Simulation summary

Formula; Symmetry; System; Theory; Remark; Mean electron effective mass [electron masses]
Ba4Sn3O10; Cmce; -; r2SCAN; -; 0.41
Co₃Mn₃Sn₂O₁₆; Cm; -; r²SCAN+U; -; 11.00
Ra₃NpO₆; C2/m; -; r2SCAN; -; 39.00
Tl2MgSiS4; I-42m; -; r2SCAN; -; 0.32
CsNaInBi; R3m; -; r2SCAN; -; 0.35
C₁₀H₁₂O₂; P1̄; -; r²SCAN+rVV10; -; 2.20
C₁₁H₅AuCl₂F₅N; P1̄; -; r²SCAN+rVV10; -; 0.95
YLiSTe; R3̄m; -; r²SCAN+D3(BJ); -; 1.20
Mg2Ge3O8; C2/m; -; PBEsol; -; 0.33
GaAlBP₃; Cm; lattice fixed to that of GaAlBAs₃; SCAN; doubtful; 0.31
RhSbS; P2₁3; -; PBEsol; doubtful; 1.76
ZnSiO₃; Amm2; -; r2SCAN; -; 0.43